Simulation summary

* Hf2Pt2ZnHg in C2/m, (001) in-plane biaxial strain of +1.6%: SevenNet-l3i5 (machine-learned potential) softest optical mode frequency at q = 0 (negative if unstable) 37.48 cm-1
* Co3NiAs4 in Pm: r²SCAN K_0 151 GPa
* SrGa4O7 in C2/c, (001) facet: r²SCAN E_surf 1.16 J m⁻²
* Rb2NbF2Br4 in C2/m: WC (remark: doubtful: a missing or small moment may come from starting with too little spin, or none) calculated electronic band gap 0.00 eV